DFT results

compound, symmetry, case, method, remark, result
LiBeN, P21/c, "Li_Be center, growth conditions most conducive to defect formation", r2SCAN with HSE06 band edges, -, charge-state 0 formation energy (EF at the VB maximum) 1.67 eV; charge-state -1 formation energy (EF at the VB maximum) 2.93 eV
InSiTe3, P-31m, "As_Te center, growth conditions most conducive to defect formation", r2SCAN+rVV10 with HSE06 band edges, -, charge-state 0 formation energy (EF at the VB maximum) 1.25 eV; charge-state -1 formation energy (EF at the VB maximum) 1.27 eV
KTaS5, P21/c, "N_S center, Wyckoff site 4e at 0.11, 0.73, 0.74, growth conditions giving the lowest defect formation energy", r2SCAN with HSE06 band edges, -, charge-state +1 formation energy (EF at the VB maximum) 2.30 eV; charge-state 0 formation energy (EF at the VB maximum) 2.62 eV; charge-state -1 formation energy (EF at the VB maximum) 3.72 eV
La4Bi2S9, Pnma, "H_i center, growth conditions most conducive to defect formation", r2SCAN+rVV10 with HSE06 band edges, -, charge-state +1 formation energy (EF at the VB maximum) 0.21 eV; charge-state -1 formation energy (EF at the VB maximum) 2.07 eV
CdZn4Se5, R3m, "Al_Zn center, 3a site, fractional coordinates 0, 0, 0.2, growth limit where the defect forms most readily", r2SCAN with HSE06 band edges, -, charge-state +1 formation energy (EF at the VB maximum) -1.17 eV; charge-state 0 formation energy (EF at the VB maximum) 0.71 eV
AgP15, P-1, "H_i center, growth conditions most conducive to defect formation", r2SCAN+rVV10 with HSE06 band edges, -, charge-state +1 formation energy (EF at the VB maximum) 0.03 eV; charge-state -1 formation energy (EF at the VB maximum) 2.56 eV
La(CN2)Cl, P21/m, "La vacancy, in equilibrium with the phases into which the crystal would decompose", r2SCAN with HSE06 band edges, -, charge-state +1 formation energy (EF at the VB maximum) 8.45 eV; charge-state 0 formation energy (EF at the VB maximum) 9.71 eV; charge-state -1 formation energy (EF at the VB maximum) 9.74 eV; charge-state -2 formation energy (EF at the VB maximum) 10.69 eV; charge-state -3 formation energy (EF at the VB maximum) 12.45 eV
Hf3SiO8, I-42m, "N_O center, Wyckoff 8i, x = 0.2, y = 0.2, z = 0.42, growth conditions giving the defect its lowest formation energy", r2SCAN with HSE06 band edges, -, charge-state +3 formation energy (EF at the VB maximum) -2.33 eV; charge-state -1 formation energy (EF at the VB maximum) 4.13 eV
ZrGeTe4, Cmc21, "Ge vacancy, in the growth that favours it most", r2SCAN+rVV10 with HSE06 band edges, -, charge-state +2 formation energy (EF at the VB maximum) 1.30 eV; charge-state +1 formation energy (EF at the VB maximum) 1.48 eV; charge-state 0 formation energy (EF at the VB maximum) 1.19 eV; charge-state -1 formation energy (EF at the VB maximum) 1.69 eV; charge-state -2 formation energy (EF at the VB maximum) 2.27 eV
Si2ON2, Cmc21, "Zr_Si center, growth conditions most conducive to defect formation", r2SCAN with HSE06 band edges, -, charge-state +1 formation energy (EF at the VB maximum) 1.98 eV; charge-state 0 formation energy (EF at the VB maximum) 2.50 eV; charge-state -1 formation energy (EF at the VB maximum) 8.10 eV; charge-state -2 formation energy (EF at the VB maximum) 13.41 eV; charge-state -3 formation energy (EF at the VB maximum) 20.15 eV; charge-state -4 formation energy (EF at the VB maximum) 27.49 eV
3R-AgScO2, -, "Cl_O center, host decomposition products as atomic reservoirs", r2SCAN with HSE06 band edges, further charges may be stable, charge-state -1 formation energy (EF at the VB maximum) 7.33 eV
rhombohedral BaTiO3, R3m, "Ru on Ti's site, in the growth that favours it most", r2SCAN with HSE06 band edges, further charges may be stable, charge-state -2 formation energy (EF at the VB maximum) 5.34 eV
stannite-type Cu2CdSiTe4, -, "Li_Cd center, growth conditions most conducive to defect formation", r2SCAN+rVV10 with HSE06 band edges, -, charge-state 0 formation energy (EF at the VB maximum) 0.54 eV; charge-state -1 formation energy (EF at the VB maximum) 0.57 eV
Ga4AsP3, P-43m, "Mg_Ga center, growth conditions most conducive to defect formation", r2SCAN with HSE06 band edges, -, charge-state 0 formation energy (EF at the VB maximum) 1.38 eV; charge-state -1 formation energy (EF at the VB maximum) 1.43 eV
CdIn4As4Se, R3m, "Cd_In center, 3a site, fractional coordinates 0, 0, 0.6, growth limit where the defect forms most readily", r2SCAN+rVV10 with HSE06 band edges, -, charge-state 0 formation energy (EF at the VB maximum) 0.43 eV; charge-state -1 formation energy (EF at the VB maximum) 0.47 eV
La2MgNiO6, R-3, "V_Ni center, growth conditions most conducive to defect formation", r2SCAN with HSE06 band edges, further charges may be stable, charge-state +2 formation energy (EF at the VB maximum) 4.98 eV; charge-state +1 formation energy (EF at the VB maximum) 5.81 eV; charge-state 0 formation energy (EF at the VB maximum) 6.68 eV; charge-state -1 formation energy (EF at the VB maximum) 8.10 eV; charge-state -2 formation energy (EF at the VB maximum) 9.41 eV; charge-state -3 formation energy (EF at the VB maximum) 10.82 eV
zinc-blende InP, -, "O_i center, growth conditions most conducive to defect formation", r2SCAN+rVV10 with HSE06 band edges, further charges may be stable, charge-state 0 formation energy (EF at the VB maximum) 1.81 eV; charge-state -2 formation energy (EF at the VB maximum) 4.97 eV
GaAlSb2, I-42d, "V_Ga center, growth conditions most conducive to defect formation", r2SCAN+rVV10 with HSE06 band edges, further charges may be stable, charge-state +1 formation energy (EF at the VB maximum) 2.64 eV; charge-state -1 formation energy (EF at the VB maximum) 2.80 eV; charge-state -2 formation energy (EF at the VB maximum) 3.21 eV; charge-state -3 formation energy (EF at the VB maximum) 3.91 eV
triclinic Mg2B2O5, -, "N_O center, Wyckoff 2i, x = 0.06, y = 0.86, z = 0.3, growth conditions giving the defect its lowest formation energy", r2SCAN with HSE06 band edges, -, charge-state 0 formation energy (EF at the VB maximum) 2.39 eV; charge-state -1 formation energy (EF at the VB maximum) 5.17 eV
Ba2WO3F4, Cc, "O_i center, growth conditions most conducive to defect formation", r2SCAN with HSE06 band edges, -, charge-state 0 formation energy (EF at the VB maximum) 2.27 eV; charge-state -1 formation energy (EF at the VB maximum) 6.39 eV; charge-state -2 formation energy (EF at the VB maximum) 9.45 eV
monoclinic Dy2O3, C2/m, "Hf_Dy center, Wyckoff 4i, x = 0.47, y = 0, z = 0.19, growth conditions giving the defect its lowest formation energy", r2SCAN with HSE06 band edges, -, charge-state +1 formation energy (EF at the VB maximum) -4.40 eV
Ca2HfO4, Pbam, "Ca_i center, growth conditions most conducive to defect formation", r2SCAN with HSE06 band edges, further charges may be stable, charge-state +2 formation energy (EF at the VB maximum) -4.43 eV; charge-state 0 formation energy (EF at the VB maximum) 5.33 eV
SrLaMgTaO6, Pc, "V_Mg center, growth conditions most conducive to defect formation", r2SCAN with HSE06 band edges, -, charge-state +1 formation energy (EF at the VB maximum) 3.44 eV; charge-state 0 formation energy (EF at the VB maximum) 4.94 eV; charge-state -1 formation energy (EF at the VB maximum) 5.71 eV
MgCdTe2, Pmc21, "Te_Cd center, growth conditions most conducive to defect formation", r2SCAN+rVV10 with HSE06 band edges, -, charge-state +2 formation energy (EF at the VB maximum) 0.69 eV; charge-state +1 formation energy (EF at the VB maximum) 0.98 eV; charge-state 0 formation energy (EF at the VB maximum) 1.58 eV; charge-state -1 formation energy (EF at the VB maximum) 3.27 eV; charge-state -2 formation energy (EF at the VB maximum) 4.75 eV
K2ThSeS2, C2/m, "V_Th center, growth conditions most conducive to defect formation", r2SCAN+rVV10 with HSE06 band edges, further charges may be stable, charge-state +4 formation energy (EF at the VB maximum) 0.70 eV; charge-state +3 formation energy (EF at the VB maximum) 1.09 eV; charge-state +2 formation energy (EF at the VB maximum) 1.07 eV; charge-state +1 formation energy (EF at the VB maximum) 2.40 eV; charge-state 0 formation energy (EF at the VB maximum) 3.48 eV; charge-state -2 formation energy (EF at the VB maximum) 7.12 eV
LaMg2NbN4, Pmn21, "Al_Mg center, growth conditions most conducive to defect formation", r2SCAN with HSE06 band edges, further charges may be stable, charge-state +1 formation energy (EF at the VB maximum) -1.53 eV
TbBi2O4Br, P4/mmm, "H_i center, growth conditions most conducive to defect formation", r2SCAN with HSE06 band edges, -, charge-state +1 formation energy (EF at the VB maximum) -0.87 eV; charge-state 0 formation energy (EF at the VB maximum) 1.39 eV; charge-state -1 formation energy (EF at the VB maximum) 4.17 eV
LiVO2(TeO3), P212121, "Vac_V center, growth conditions most conducive to defect formation", r2SCAN with HSE06 band edges, -, charge-state 0 formation energy (EF at the VB maximum) 5.30 eV; charge-state -1 formation energy (EF at the VB maximum) 6.79 eV; charge-state -2 formation energy (EF at the VB maximum) 9.15 eV; charge-state -3 formation energy (EF at the VB maximum) 10.87 eV; charge-state -5 formation energy (EF at the VB maximum) 16.96 eV
Hf3ZrO8, P-1, "Zr on Hf's site, site 2i at 0.22 0.21 0.48, in the growth that favours it most", r2SCAN with HSE06 band edges, -, charge-state 0 formation energy (EF at the VB maximum) 0.19 eV; charge-state -1 formation energy (EF at the VB maximum) 5.81 eV; charge-state -2 formation energy (EF at the VB maximum) 11.59 eV
Sr2MgTeO6, C2/m, "interstitial H, in the growth that favours it most", r2SCAN with HSE06 band edges, further charges may be stable, charge-state +1 formation energy (EF at the VB maximum) -1.31 eV; charge-state -1 formation energy (EF at the VB maximum) 6.72 eV
Cu2B2SeS3, C2, "S_Se center, growth conditions most conducive to defect formation", r2SCAN with HSE06 band edges, "Its formation energy is below zero at every Fermi level, so either the crystal takes up this defect in bulk, or a competing phase that would limit it isn't listed", charge-state 0 formation energy (EF at the VB maximum) -0.11 eV; charge-state -1 formation energy (EF at the VB maximum) 2.93 eV; charge-state -2 formation energy (EF at the VB maximum) 5.46 eV
Ag2InGaO4, P-3m1, "In on Ga's site, in equilibrium with the phases into which the crystal would decompose", r2SCAN with HSE06 band edges, "Its formation energy is below zero at every Fermi level, so either the crystal takes up this defect in bulk, or a competing phase that would limit it isn't listed", charge-state 0 formation energy (EF at the VB maximum) -0.35 eV